First-principles data

Task: estimate the PBE result for Mg5PbBi2 [P-3m1, #164] (compare: mixture).
Answer: E_g (PBE) 0.00 eV

Task: estimate the PBE result for NaCaC9 [P-3m1, #164] (compare: mixture).
Answer: E_g (PBE) 0.00 eV